First-principles data

1. NiAgIr6 (space group P4/mmm): r²SCAN (remark: another spin order may be lower) magnetic moment 4.23 μB/formula unit
2. Rb2BeCo2Se4 (space group P42/nnm): r²SCAN magnetic moment 0.00 μB/formula unit
3. Ca5YGe3 (space group Pnma): r²SCAN magnetic moment 0.98 μB/formula unit
4. LaMg3N3 (space group P-6m2): r²SCAN magnetic moment 0.00 μB/formula unit